First-principles data

r2SCAN meta-GGA predicts that BaHf2CuAs4 in Cmcm, No. 63 has a Fermi-level DOS including spin-orbit effects of 0.30 per eV per atom.

r2SCAN meta-GGA predicts that MnAu14Al in P4/mmm, No. 123 has a Fermi-level DOS including spin-orbit effects of 0.32 per eV per atom.